DFT results

Crystal & Symmetry & System & Method & Result \\
\hline
rhombohedral graphite (carbon) & No. 166 & 2D form, 1-layer & LDA & cleavage energy 0.14 J/m² \\
sulfuric anhydride (SO$_3$) & No. 33 & - & r2SCAN+rVV10 & shear modulus μ 15 GPa; Young's modulus (Y) 36 GPa \\
Au1 Cs1 K1 & No. 63 & - & r2SCAN & density 4.07 g cm⁻³; decomposition energy ΔE$_d$ (compound minus competing phases) 18 meV atom⁻¹; cohesion energy 1.89 eV per atom; DOS(E$_F$) 0.34 per eV per atom \\
Al2 Nb1 & No. 191 & - & PBEsol & DOS near E$_F$ (about ±0.2 eV) 0.604 states/eV per atom; average Fermi velocity 4.291 10⁵ m/s; orientationally averaged unscreened plasma frequency 4.755 eV; ω$_p$ (basal plane) 4.649 eV; unscreened plasma frequency along c 4.958 eV; ⟨ρλ⟩ (orientational average) 11.37 10⁻¹⁶ Ω m² \\
Ac3 K2 Se6 Tl1 & No. 141 & - & r2SCAN+rVV10 & E$_{form}$ -1.91 eV per atom \\
CuNiF6 & R-3 & - & r2SCAN+U & net magnetization 0.12 μB per atom \\
C1 Mo1 Zr1 & No. 109 & - & r2SCAN & (ρλ)_c 24.52 10⁻¹⁶ Ω m² \\
LuCr2Al4 & I4/mmm & - & r2SCAN & density 5.55 g cm⁻³; decomposition energy ΔE$_d$ (compound minus competing phases) 72 meV atom⁻¹; cohesion energy 3.96 eV per atom; DOS(E$_F$) 0.37 per eV per atom \\
As4 In5 P1 (1 0 0) surface & No. 82 & 4.8 Å thick film & PBEsol & surface ionization energy 4.67 eV \\
lithium scandium oxide (LiScO$_2$) & No. 141 & - & r2SCAN & E$_{form}$ -3.26 eV per atom \\
cubic antiperovskite K$_3$OBr & - & - & r2SCAN+rVV10 & cell volume per atom 27.3 Å³/atom \\
Hg4 Rh3 Tl2 & No. 140 & - & r2SCAN & E$_{form}$ -0.04 eV per atom \\
Ti5Mn3N & P4/mmm & transition: Néel & PBE force theorem & Curie–Weiss temperature from the magnetic force theorem 751 K \\
dititanium trioxide (Ti$_2$O$_3$) & No. 12 & - & r2SCAN+rVV10 & plasma energy (minimum over polarisation directions) 0.87 eV; total solar absorptance of a smooth, flat surface 48 %; plasmonic FOM (−Re ε/Im ε) at 633 nm 0.22; R(633 nm) 47 %; 633 nm reflectivity contrast between light polarizations 31 points; light transmittance τ$_v$ of a layer of thickness 10 nm under daylight illumination 53 % \\
Cs2 F6 Hg1 Ti1 & No. 225 & - & r2SCAN+rVV10 & cell volume per atom 21.3 Å³/atom \\
C1 Si5 & No. 119 & - & r2SCAN+D4 & DOS near E$_F$ (about ±0.4 eV) 0.057 states/eV per atom \\
LaMn3Cr4O12 & Im-3 & - & HSE06 & cell volume per atom 10.1 Å³/atom \\
Ni2 S3 Tl1 & No. 164 & - & r2SCAN, of the electrons alone, at long wavelengths & double refraction 0.168; optical index n 4.980 \\
Mn1 O5 V2 & No. 2 & - & PBE+U & largest atomic magnetic moment 4.03 μ_B; magnetisation μ$_{0M}$ 0.93 T; energy of the lowest non-ferromagnetic order relative to the ferromagnetic state 14 meV per magnetic atom \\
rhombohedral Al4C3 & R-3m & -1.6% biaxial strain in the (0001) plane & rSCAN & computed minimum vertical band gap 2.375 eV \\
Ag1 Cu2 Ir1 & No. 123 & - & MACE-MPA-0 (machine-learned potential) & E$_{form}$ 0.18 eV per atom \\
B2 Be1 K1 N3 & No. 63 & - & HSE06 & net magnetization 0.00 μB per atom \\
Ag1 Ba1 Ge1 & No. 194 & - & r2SCAN & density 6.09 g cm⁻³; cohesion energy 3.38 eV per atom; DOS(E$_F$) 0.876 per eV per atom \\
Si:B ([B] = 10^20.7 cm⁻³) grown at 1200 °C & - & - & VASP (PBEsol) & log₁₀ of the free-hole density n$_h$ in cm⁻³ 20.70; acceptor ionization energy 0.0263 eV; dopant supersaturation 0.235 eV \\